Computed values

When electrons in LiSi2N3 (Cmc21) is calculated with HSE06 + SOC, the thermoelectric power at 900 K and a carrier density of 1e+18 cm⁻³ is -764 μV K⁻¹, the thermoelectric power at 900 K and a carrier density of 1e+19 cm⁻³ is -566 μV K⁻¹, the thermoelectric power at 900 K and a carrier density of 1e+20 cm⁻³ is -373 μV K⁻¹ and the thermoelectric power at 900 K and a carrier density of 1e+21 cm⁻³ is -198 μV K⁻¹. When electrons in strontium magnesium tetrafluoride (Cmc21) is calculated with r2SCAN + SOC, the thermoelectric power at 900 K and a carrier density of 1e+18 cm⁻³ is -564 μV K⁻¹, the thermoelectric power at 900 K and a carrier density of 1e+19 cm⁻³ is -367 μV K⁻¹ and the thermoelectric power at 900 K and a carrier density of 1e+20 cm⁻³ is -180 μV K⁻¹.